First-principles data

DFT (r2SCAN) run on Ce1 Rh1 Sb1 (space group Pnma, #62) (remark: metallic, and in good metals electrons carry most of the heat) finished: B/G = 2.59, longitudinal elastic wave velocity (v_l) = 4.10 km/s, speed of sound (transverse waves) = 2.07 km/s, Debye sound velocity v_D = 2.32 km/s, Debye temperature θ_D = 245 K, κ_L,min = 0.57 W/(m K)
r2SCAN+rVV10 run on C11H9N3O4 (space group P21/m, #11) finished: B/G = 2.58, longitudinal elastic wave velocity (v_l) = 4.73 km/s, speed of sound (transverse waves) = 2.39 km/s, Debye sound velocity v_D = 2.68 km/s, Debye temperature θ_D = 380 K, κ_L,min = 1.2 W/(m K)
DFT (r2SCAN) run on Sr6Rh2Au (space group P-31m) (remark: metallic, and in good metals electrons carry most of the heat) finished: B/G = 2.46, longitudinal elastic wave velocity (v_l) = 2.95 km/s, speed of sound (transverse waves) = 1.52 km/s, Debye sound velocity v_D = 1.70 km/s, Debye temperature θ_D = 151 K, κ_L,min = 0.30 W/(m K)
DFT (r2SCAN) run on BaPd2GaSn (space group P4/nmm) (remark: metallic, and in good metals electrons carry most of the heat) finished: B/G = 2.98, longitudinal elastic wave velocity (v_l) = 3.74 km/s, speed of sound (transverse waves) = 1.80 km/s, Debye sound velocity v_D = 2.02 km/s, Debye temperature θ_D = 213 K, κ_L,min = 0.51 W/(m K)
DFT (r2SCAN) run on C1 P2 Ru2 Y2 (space group C2/m, #12) (remark: metallic, and in good metals electrons carry most of the heat) finished: B/G = 2.06, longitudinal elastic wave velocity (v_l) = 5.88 km/s, speed of sound (transverse waves) = 3.19 km/s, Debye sound velocity v_D = 3.56 km/s, Debye temperature θ_D = 417 K, κ_L,min = 1.1 W/(m K)
DFT (r2SCAN) run on SrLa2Co (space group R3m) (remark: metallic, and in good metals electrons carry most of the heat) finished: B/G = 2.79, longitudinal elastic wave velocity (v_l) = 2.62 km/s, speed of sound (transverse waves) = 1.29 km/s, Debye sound velocity v_D = 1.45 km/s, Debye temperature θ_D = 130 K, κ_L,min = 0.26 W/(m K)
DFT (r2SCAN) run on Ge3 O8 Sn1 (space group Immm, #71) finished: B/G = 1.87, longitudinal elastic wave velocity (v_l) = 7.91 km/s, speed of sound (transverse waves) = 4.42 km/s, Debye sound velocity v_D = 4.92 km/s, Debye temperature θ_D = 680 K, κ_L,min = 2.0 W/(m K)
DFT (r2SCAN) run on Ca3Mg5 (space group Cmmm) (remark: metallic, and in good metals electrons carry most of the heat) finished: B/G = 1.82, longitudinal elastic wave velocity (v_l) = 5.33 km/s, speed of sound (transverse waves) = 3.00 km/s, Debye sound velocity v_D = 3.34 km/s, Debye temperature θ_D = 323 K, κ_L,min = 0.67 W/(m K)
r2SCAN+rVV10 run on Ca1 La2 N1 Sn1 (space group P4/mmm, #123) (remark: metallic, and in good metals electrons carry most of the heat) finished: B/G = 1.51, longitudinal elastic wave velocity (v_l) = 4.82 km/s, speed of sound (transverse waves) = 2.86 km/s, Debye sound velocity v_D = 3.16 km/s, Debye temperature θ_D = 321 K, κ_L,min = 0.68 W/(m K)
DFT (r2SCAN) run on Y2Ni2Al (space group C2/c) (remark: metallic, and in good metals electrons carry most of the heat) finished: B/G = 2.62, longitudinal elastic wave velocity (v_l) = 4.99 km/s, speed of sound (transverse waves) = 2.51 km/s, Debye sound velocity v_D = 2.81 km/s, Debye temperature θ_D = 316 K, κ_L,min = 0.79 W/(m K)
r2SCAN+rVV10 run on C10H14CoN8O2 (space group P-1, #2) finished: B/G = 2.33, longitudinal elastic wave velocity (v_l) = 4.05 km/s, speed of sound (transverse waves) = 2.12 km/s, Debye sound velocity v_D = 2.37 km/s, Debye temperature θ_D = 332 K, κ_L,min = 1.0 W/(m K)
DFT (r2SCAN) run on Cr1 Ir2 Ti3 (space group Cmmm, #65) (remark: metallic, and in good metals electrons carry most of the heat) finished: B/G = 2.02, longitudinal elastic wave velocity (v_l) = 5.81 km/s, speed of sound (transverse waves) = 3.17 km/s, Debye sound velocity v_D = 3.53 km/s, Debye temperature θ_D = 433 K, κ_L,min = 1.1 W/(m K)
DFT (r2SCAN) run on In5 Ir1 Yb1 (space group P4/mmm, #123) (remark: metallic, and in good metals electrons carry most of the heat) finished: B/G = 1.92, longitudinal elastic wave velocity (v_l) = 3.60 km/s, speed of sound (transverse waves) = 2.00 km/s, Debye sound velocity v_D = 2.22 km/s, Debye temperature θ_D = 233 K, κ_L,min = 0.52 W/(m K)
r2SCAN+rVV10 run on As6 La1 Y5 (space group C2/m, #12) (remark: metallic, and in good metals electrons carry most of the heat) finished: B/G = 1.48, longitudinal elastic wave velocity (v_l) = 5.22 km/s, speed of sound (transverse waves) = 3.12 km/s, Debye sound velocity v_D = 3.45 km/s, Debye temperature θ_D = 350 K, κ_L,min = 0.74 W/(m K)
DFT (r2SCAN) run on Ca2 Ni3 Pt1 Si4 (space group P-4m2, #115) (remark: metallic, and in good metals electrons carry most of the heat) finished: B/G = 2.19, longitudinal elastic wave velocity (v_l) = 5.75 km/s, speed of sound (transverse waves) = 3.06 km/s, Debye sound velocity v_D = 3.42 km/s, Debye temperature θ_D = 410 K, κ_L,min = 1.1 W/(m K)
r2SCAN+U+rVV10 run on CaMn2I6 (space group P-31m) finished: B/G = 1.87, longitudinal elastic wave velocity (v_l) = 2.49 km/s, speed of sound (transverse waves) = 1.39 km/s, Debye sound velocity v_D = 1.55 km/s, Debye temperature θ_D = 139 K, κ_L,min = 0.27 W/(m K)
r2SCAN+U run on Cr1 Na3 O8 P2 (space group C2/m, #12) finished: B/G = 1.72, longitudinal elastic wave velocity (v_l) = 7.00 km/s, speed of sound (transverse waves) = 4.01 km/s, Debye sound velocity v_D = 4.46 km/s, Debye temperature θ_D = 594 K, κ_L,min = 1.7 W/(m K)
DFT (r2SCAN) run on Ga1 Ir3 V2 (space group P4/mmm, #123) (remark: metallic, and in good metals electrons carry most of the heat) finished: B/G = 2.12, longitudinal elastic wave velocity (v_l) = 5.31 km/s, speed of sound (transverse waves) = 2.86 km/s, Debye sound velocity v_D = 3.19 km/s, Debye temperature θ_D = 396 K, κ_L,min = 1.1 W/(m K)
DFT (r2SCAN) run on CuPtTeO6 (space group C2/c) finished: B/G = 2.54, longitudinal elastic wave velocity (v_l) = 4.98 km/s, speed of sound (transverse waves) = 2.53 km/s, Debye sound velocity v_D = 2.84 km/s, Debye temperature θ_D = 376 K, κ_L,min = 1.1 W/(m K)
r2SCAN+rVV10 run on C10H15NO2S (space group P21, #4) finished: B/G = 2.07, longitudinal elastic wave velocity (v_l) = 3.63 km/s, speed of sound (transverse waves) = 1.96 km/s, Debye sound velocity v_D = 2.19 km/s, Debye temperature θ_D = 318 K, κ_L,min = 1.0 W/(m K)
DFT (r2SCAN) run on Fe2 Sb3 Se1 (space group Pm, #6) (remark: metallic, and in good metals electrons carry most of the heat) finished: B/G = 1.11, longitudinal elastic wave velocity (v_l) = 4.25 km/s, speed of sound (transverse waves) = 2.72 km/s, Debye sound velocity v_D = 2.99 km/s, Debye temperature θ_D = 327 K, κ_L,min = 0.73 W/(m K)
DFT (r2SCAN) run on Fe1 Mn2 Rh3 (space group P4/mmm, #123) (remark: metallic, and in good metals electrons carry most of the heat) finished: B/G = 2.10, longitudinal elastic wave velocity (v_l) = 5.74 km/s, speed of sound (transverse waves) = 3.10 km/s, Debye sound velocity v_D = 3.46 km/s, Debye temperature θ_D = 429 K, κ_L,min = 1.2 W/(m K)
DFT (r2SCAN) run on xenotime holmium(III) phosphate finished: B/G = 2.26, longitudinal elastic wave velocity (v_l) = 6.44 km/s, speed of sound (transverse waves) = 3.40 km/s, Debye sound velocity v_D = 3.80 km/s, Debye temperature θ_D = 497 K, κ_L,min = 1.4 W/(m K)
DFT (r2SCAN) run on Ba4AgBi3O12 (space group Im-3m) (remark: metallic, and in good metals electrons carry most of the heat) finished: B/G = 2.03, longitudinal elastic wave velocity (v_l) = 4.99 km/s, speed of sound (transverse waves) = 2.72 km/s, Debye sound velocity v_D = 3.03 km/s, Debye temperature θ_D = 360 K, κ_L,min = 0.92 W/(m K)
r2SCAN+rVV10 run on Ba1 Ge1 S4 Sr1 (space group P21/m, #11) finished: B/G = 2.14, longitudinal elastic wave velocity (v_l) = 4.01 km/s, speed of sound (transverse waves) = 2.15 km/s, Debye sound velocity v_D = 2.40 km/s, Debye temperature θ_D = 241 K, κ_L,min = 0.52 W/(m K)
DFT (r2SCAN) run on elemental manganese (space group R3c, #161) (remark: metallic, and in good metals electrons carry most of the heat) finished: B/G = 1.30, longitudinal elastic wave velocity (v_l) = 4.59 km/s, speed of sound (transverse waves) = 2.82 km/s, Debye sound velocity v_D = 3.12 km/s, Debye temperature θ_D = 382 K, κ_L,min = 0.97 W/(m K); vs experimental value: Mn (I-43m): longitudinal speed of sound 5.56 km/s (298 K), Debye temperature 400 K (calorimetric, heat capacity Debye fit); Mn (complex cubic, I-43m): transverse speed of sound 3332 m/s (polycrystal)
DFT (r2SCAN) run on Cu2 S2 Si1 Te2 Zn1 (space group Fmm2, #42) finished: B/G = 2.17, longitudinal elastic wave velocity (v_l) = 4.60 km/s, speed of sound (transverse waves) = 2.45 km/s, Debye sound velocity v_D = 2.74 km/s, Debye temperature θ_D = 291 K, κ_L,min = 0.67 W/(m K)
DFT (r2SCAN) run on Ba2 Zn3 (space group Immm, #71) (remark: metallic, and in good metals electrons carry most of the heat) finished: B/G = 2.85, longitudinal elastic wave velocity (v_l) = 2.76 km/s, speed of sound (transverse waves) = 1.35 km/s, Debye sound velocity v_D = 1.52 km/s, Debye temperature θ_D = 146 K, κ_L,min = 0.32 W/(m K)
DFT (r2SCAN) run on La3 Pd2 Y2 (space group C2/m, #12) (remark: metallic, and in good metals electrons carry most of the heat) finished: B/G = 2.24, longitudinal elastic wave velocity (v_l) = 3.18 km/s, speed of sound (transverse waves) = 1.68 km/s, Debye sound velocity v_D = 1.88 km/s, Debye temperature θ_D = 181 K, κ_L,min = 0.38 W/(m K)
DFT (r2SCAN) run on Co1 Pd3 Zn4 (space group P4/mmm, #123) (remark: metallic, and in good metals electrons carry most of the heat) finished: B/G = 3.02, longitudinal elastic wave velocity (v_l) = 4.78 km/s, speed of sound (transverse waves) = 2.29 km/s, Debye sound velocity v_D = 2.57 km/s, Debye temperature θ_D = 321 K, κ_L,min = 0.92 W/(m K)
DFT (r2SCAN) run on dysprosium orthovanadate (space group I41/amd, #141) finished: B/G = 2.66, longitudinal elastic wave velocity (v_l) = 6.13 km/s, speed of sound (transverse waves) = 3.07 km/s, Debye sound velocity v_D = 3.44 km/s, Debye temperature θ_D = 433 K, κ_L,min = 1.2 W/(m K)
DFT (r2SCAN) run on Ag3 F6 Zn1 (space group P21/c, #14) finished: B/G = 4.87, longitudinal elastic wave velocity (v_l) = 3.88 km/s, speed of sound (transverse waves) = 1.56 km/s, Debye sound velocity v_D = 1.77 km/s, Debye temperature θ_D = 221 K, κ_L,min = 0.69 W/(m K)